r2SCAN+rVV10 run on RuAl (110) coating on HfO2 (210) (polar orthorhombic hafnia type) (remark: this method failed a lab check: a work of adhesion's change between two substrates) finished: ideal work of separation = 1.51 J m-2, work of adhesion (limited to the metal's work of cohesion) = 1.51 J m-2, wetting angle θ = 116 deg